In experiments on MgAl2O4 (Fd-3m), the thermal conductivity is 0.15 W/(cm K) (spinel, single crystal, 298 K). Calculations on normal spinel MgAl2O4 (temperature: 300) with r²SCAN yield a c-axis lattice thermal conductivity at 300 K from the Boltzmann transport equation with r2SCAN of 35.80 W/(m·K).